Crystal; Symmetry; Case; Theory; Remark; Result
cubic Ce₃GaBr₃; #221; -; r²SCAN+rVV10; -; "interband ε2 at 3 eV 3.7; interband ε2 at 5 eV 4.2"
orthorhombic YFeSn₃; #38; -; r2SCAN; -; ΔHf -0.21 eV/atom
orthorhombic TiNbB₂; #38; -; r2SCAN; -; "electric field gradient (EFG) Vzz at titanium nuclei 1.46 ×10²¹ V/m²; asymmetry parameter η of the Ti EFG tensor 0.55; magnitude of e²qQ/h at the Ti site 8.72 MHz; max. NQR freq. (Ti) 1.81 MHz; electric field gradient (EFG) Vzz at niobium nuclei -3.99 ×10²¹ V/m²; asymmetry parameter η of the Nb EFG tensor 0.74"
BaSrAuP; F-43m; -; LDA; -; mean atomic volume 26.6 Å3/atom
cubic Cs₂InAmI₆; #225; -; r²SCAN+rVV10; -; ΔHf -1.35 eV/atom
rhombohedral Sr₅Sm₂Rh; #166; -; r²SCAN, for the best-conducting or the mean polarisation; above a zero of ε1 at 0.24 eV that is too damped to count; lowest plasmon resonance energy (max-conductivity or avg. polarization) 8.98 eV
SrTiN2; P4/nmm; Ti on Sr's site; HSE06; further charges may be stable; "transition level ε(1+/2+) measured from the VBM 1.32 eV; transition level ε(1+/2+) measured down from the CBM 0.64 eV"
monoclinic Rb₃NpO₄(OH)₂·3H₂O; #15; -; r2SCAN; -; "RMS atomic displacement (Rb, a axis, 298 K) 0.156 Å; RMS atomic displacement (Rb, b axis, 298 K) 0.152 Å; root-mean-square displacement of rubidium along the c axis at 298 K 0.157 Å; RMS atomic displacement (Np, a axis, 298 K) 0.114 Å; RMS atomic displacement (Np, b axis, 298 K) 0.111 Å; root-mean-square displacement of neptunium along the c axis at 298 K 0.106 Å"